First-principles data

Compound	Space group	Case	Method	Remark	Result
AsCl2Br	P1	at 4 GPa	r2SCAN meta-GGA	-	calculated minimum direct band gap 2.183 eV
Sc6C2Bi3	No. 139	-	r2SCAN meta-GGA	-	n(Sc 3d) per atom summed over filled states 1.8; n(C 2p) per atom summed over filled states 3.5; centre of gravity of the occupied C 2p states with respect to the Fermi energy -2.60 eV; n(Bi 6s) per atom summed over filled states 1.7; centre of gravity of the occupied Bi 6s states with respect to the Fermi energy -11.57 eV; n(Bi 6p) per atom summed over filled states 4.0
a-(In2O3)0.655(Al2O3)0.115(HfO2)0.23	-	-	r2SCAN+rVV10	a learned potential made the glass	ion-clamped dielectric constant 4.16; static dielectric constant 15.7
cesium aluminate	No. 227	temperature: 300	r2SCAN meta-GGA	-	lattice thermal conductivity along the c axis at 300 K (BTE, r2SCAN) 4.94 W/mK
As2Te2S	No. 166	-	r2SCAN+rVV10	-	E_f -0.04 eV/atom
AuP2	No. 65	-	r2SCAN meta-GGA	-	volume per atom 19.1 Å³ per atom
AuRhS2	No. 166	-	MACE-MPA-0 (machine-learned potential)	-	bulk modulus B0 80 GPa
CdTiTa	P4/nmm	-	MACE-MPA-0 (machine-learned potential)	-	lowest zone-center optical phonon frequency (negative if imaginary) 71.22 cm-1
V2O5	Cc	electrons	HSE06+SOC	-	thermoelectric power at 300 K and a carrier density of 1e+18 cm⁻³ -552 uV/K; thermoelectric power at 300 K and a carrier density of 1e+19 cm⁻³ -355 uV/K; thermoelectric power at 300 K and a carrier density of 1e+20 cm⁻³ -170 uV/K; thermoelectric power at 300 K and a carrier density of 1e+21 cm⁻³ -55 uV/K
GaAl2As3	No. 9	-	r2SCAN meta-GGA	-	bulk modulus B0 75 GPa
Y3RhSn3Ge2	P-62m	-	r2SCAN meta-GGA	-	n(Y 4d) per atom summed over filled states 2.1; centre of gravity of the occupied Y 4d states with respect to the Fermi energy -2.75 eV; n(Rh 4d) per atom summed over filled states 8.5; centre of gravity of the occupied Rh 4d states with respect to the Fermi energy -2.90 eV; n(Sn 5s) per atom summed over filled states 1.4; centre of gravity of the occupied Sn 5s states with respect to the Fermi energy -7.85 eV
Pt3In4	No. 166	-	r2SCAN meta-GGA	-	modulus of elasticity in shear 20.8 GPa; elastic modulus (E) 58.9 GPa; Poisson coefficient 0.41; mass density 11.8 g/cc; bulk modulus 111 GPa; universal elastic anisotropy index 5.0
Ag2PdO2	No. 71	neutral Pd vacancy defect, Pd-rich chemical potentials	r2SCAN meta-GGA	-	formation energy without structural relaxation 2.59 eV; change in net magnetisation 0.0 μB
SnSb4Se4	No. 164	-	optB88-vdW	-	surface energy of the most stable facet and termination 0.19 J/m²; WF of the most easily formed facet in its most stable termination 5.15 eV
ordered HfS1.25Te0.75	No. 6	+1.6% uniaxial deformation along [100]	r2SCAN+D3(BJ)	-	volume per atom 26.2 Å³ per atom
Gd6WO12	No. 148	evaluated at temperature T = 600 K	r2SCAN meta-GGA	-	phonon thermal conductivity in the a direction inside one 100 nm grain 1.8 W/mK; single-grain lattice thermal conductivity κl (b axis, 100 nm grain) 1.8 W/mK; κL along c in a single 100 nm grain 2.1 W/mK